| compound | space group | theory | bandwidth of hyperbolic dispersion [eV] | average interband dielectric loss factor ε″ over the 800–2500 nm band |
|---|---|---|---|---|
| LaAu₂In | P6₃/mmc | r2SCAN | 0.00 | 33 |
| TiTaMo | P3m1 | r2SCAN | 0.00 | 56 |
| BaYTe₂ | R3m | r2SCAN+rVV10 | 0.12 | 8.6 |
| WRu₃ | I4/mmm | r2SCAN | 0.00 | 70 |
| V₂RhPd | P4/mmm | r2SCAN | 0.00 | 50 |
| Pd2PtAl3 | P4/mmm | r2SCAN | 0.00 | 6.9 |
| Sc4NCl5 | C2/m | r2SCAN | 0.43 | 7.1 |
| Hf4ZrIn | C2/m | r2SCAN | 0.00 | 48 |
| Ag₂CuSiSe₄ | I4̄ | r2SCAN | 0.00 | 6.5 |
| Mg3Rh3In | R-3m | r2SCAN | 0.00 | 22 |
| La3Pt2Ga4 | C2/m | r2SCAN | 0.00 | 36 |
| SrCuAgAs₂ | P4/nmm | r2SCAN | 1.03 | 14 |